Formula	Symmetry	Case	Method	Result
Ba3CoIr2O9	P63/mmc	(10-10) surface	RPBE	RPBE ΔE_ads(*O) 1.716 eV; ΔE_ads(OOH) at the RPBE level 3.50 eV; energy of adsorption of O minus that of OOH using the Hammer–Hansen–Nørskov revised PBE (RPBE) functional -1.79 eV
FeB-type HfSi	Pnma	(210) surface	RPBE	RPBE ΔE_ads(*O) -1.31 eV